Simulation summary

| formula | symmetry | theory | result |
|---|---|---|---|
| Ni2ScSbO6 | R3 | r2SCAN+U | unit cell volume (hexagonal axes) 326.1 Å³; number of atoms in the cell 30 |
| TaRuCN | P3m1 | r2SCAN meta-GGA | volume of the unit cell (4 atoms) 43.61 Å³ |
| BaSnO2S | P4/mmm | r2SCAN meta-GGA | unit-cell volume (Z = 1) 89.29 Å³ |
| Al8C3N4 | R-3m | GGA-PBE | cell volume (hexagonal axes) 504.9 Å³; number of formula units Z 3; volume per atom 11.22 Å³ |
| Mg4ZnSe5 | P21 | r2SCAN meta-GGA | volume of the conventional unit cell 511.6 Å³; number of formula units Z 2 |
| VPd2Cu | Cmmm | PET-MAD-S 1.6 (machine-learned potential) | unit cell volume 109.5 Å³; number of atoms in the cell 8 |
| Sc2Zn3Al | Cm | HSE06 hybrid DFT | unit-cell volume 214.8 Å³; number of atoms in the cell 12 |
| RuXeF7 | P2_1/c | r2SCAN+rVV10 | unit-cell volume 589.0 Å³; number of formula units Z 4 |
| Cu3S2 | R32 | PET-MAD-S 1.6 (machine-learned potential) | conventional cell volume (hexagonal axes, Z = 3) 225.3 Å³; volume per atom 15.02 Å³ |
| ZnAl3AsSe4 | P1 | PET-MAD-S 1.6+D3(BJ) (machine-learned potential) | conventional cell volume 211.6 Å³; number of atoms in the cell 9 |
| BaMg2TeO6 | P-31c | r2SCAN meta-GGA | conventional cell volume (Z = 2) 297.4 Å³; volume per atom 14.87 Å³ |
| Co4Pt5 | I4/mmm | r2SCAN meta-GGA | conventional cell volume (Z = 2) 243.7 Å³ |
| FeCo4Ni4 | I4/mmm | r2SCAN meta-GGA | volume of the conventional unit cell 193.1 Å³; number of atoms in the cell 18 |
| AsOCl | P4/nmm | r2SCAN+D3(BJ) | unit cell volume 93.52 Å³; number of formula units Z 2 |
| Cd3Be(SCN)8 | P1 | r2SCAN meta-GGA | unit cell volume (Z = 1) 647.6 Å³ |
| GaAl2N3 | Imm2 | r2SCAN+D3(BJ)-ATM | unit-cell volume 128.0 Å³; number of formula units Z 2 |
| MnFe11Ir4 | Pm-3m | r2SCAN meta-GGA | volume of the unit cell (Z = 1) 205.7 Å³; volume per atom 12.86 Å³ |
| SbTeI | P3m1 | r2SCAN+D4 | unit cell volume (Z = 1) 110.7 Å³ |
| RbCdPO4 | I-4 | WC | unit-cell volume 264.7 Å³; number of formula units Z 2 |
| BaAg | Pnma | r2SCAN meta-GGA | unit cell volume 289.1 Å³; number of atoms in the cell 8; volume per atom 36.14 Å³ |
| AgAl4 | R-3m | GGA-PBEsol | volume of the unit cell (hexagonal axes) 243.1 Å³; number of atoms in the cell 15; volume per atom 16.21 Å³ |
| ScNi2Si3 | I4/mmm | r2SCAN meta-GGA | unit-cell volume 337.3 Å³; number of atoms in the cell 24 |
| Zr2PtH2 | I4/mmm | HSE06 hybrid DFT | cell volume V (10 atoms) 129.2 Å³ |
| half-Heusler TiRhSb | F-43m | r2SCAN+D3(BJ)-ATM | cell volume V 225.4 Å³; number of atoms in the cell 12 |